Simulation summary

| compound | space group | functional | remark | result |
|---|---|---|---|---|
| Sr₂LaNbO₆ | C2/m | vdW-DF2 | - | unit-cell volume 322.9 Å³; number of formula units Z 2 |
| Na₂Al₂SiS₆ | Cc | r2SCAN meta-GGA | - | unit-cell volume (Z = 4) 1012 Å³; volume per atom 22.99 Å³ |
| Ti₅Ru₄Al | P4/mmm | DFT (PBEsol) | - | unit-cell volume (Z = 1) 144.3 Å³ |
| Au₃Ag₄Cu₂Sn₃ | P3m1 | PET-MAD-S 1.6 (machine-learned potential) | - | unit-cell volume (12 atoms) 223.5 Å³ |
| LiMgAg₂Au₃ | C2 | MACE-MPA-0 (machine-learned potential) | - | unit-cell volume 269.2 Å³; number of formula units Z 2; volume per atom 19.23 Å³ |
| YVSe4 | I41/a | HSE06 hybrid DFT | - | unit-cell volume 596.8 Å³; number of formula units Z 4 |
| Y2ScAg3O6 | C2/m | r2SCAN meta-GGA | - | unit-cell volume (24 atoms) 373.0 Å³ |
| PdTe | P4₂/mmc | SevenNet-0 (machine-learned potential) | doubtful: it relaxed to a cell whose proportions differ from the given one's by over 8% | unit-cell volume (Z = 2) 105.1 Å³ |
| Pd₃Zn | Pm3̄m | mBEEF | - | unit-cell volume 57.55 Å³; number of atoms in the cell 4 |
| Fe₂GeO₅ | P1̄ | r2SCAN meta-GGA | - | unit-cell volume (32 atoms) 352.6 Å³ |
| Zr₂SiN₃Cl₃ | P31m | r2SCAN+rVV10 | - | unit-cell volume 151.7 Å³; number of formula units Z 1 |
| B2 TiZn | Pm3̄m | optB88-vdW | - | unit-cell volume 31.14 Å³; number of formula units Z 1 |
| MgCdSTe | P4/mmm | r2SCAN meta-GGA | - | unit-cell volume 94.26 Å³; number of formula units Z 1; volume per atom 23.56 Å³ |
| Ba2Ca6ZnAg3 | I4mm | HSE06 hybrid DFT | - | unit-cell volume (Z = 2) 834.8 Å³ |
| Nb₂MoNi | Fm3̄m | BEEF-vdW | - | unit-cell volume (Z = 4) 254.8 Å³; volume per atom 15.93 Å³ |
| Sr₃Lu₂Si₃O₁₂ | Ia3̄d | r2SCAN meta-GGA | - | unit-cell volume 2074 Å³; number of formula units Z 8 |
| Al₄PAs₂Sb | R3m | PET-OMAD-S (machine-learned potential) | - | unit-cell volume (hexagonal axes) 567.5 Å³; number of atoms in the cell 24 |
| HfTa₂C₃ | P3̄m1 | DFT (PBEsol) | - | unit-cell volume (6 atoms) 68.00 Å³ |
| TiCr₂ | Fd3̄m | r2SCAN meta-GGA | - | unit-cell volume 315.5 Å³; number of formula units Z 8 |
| AgZnGaTe₃ | I4̄2d | r2SCAN+rVV10 | - | unit-cell volume (Z = 8) 1413 Å³; volume per atom 29.43 Å³ |
| PbSnS₂ | P3m1 | rev-vdW-DF2 | - | unit-cell volume (4 atoms) 126.6 Å³ |
| CdGePBi | I2₁2₁2₁ | AM05 | - | unit-cell volume (Z = 4) 443.9 Å³; volume per atom 27.74 Å³ |
| ScTaO₄ | P4̄m2 | RPBE | - | unit-cell volume 66.91 Å³; number of atoms in the cell 6; volume per atom 11.15 Å³ |
| Sr₄MnRuO₈ | Cmmm | r2SCAN+U | - | unit-cell volume 384.4 Å³; number of formula units Z 2 |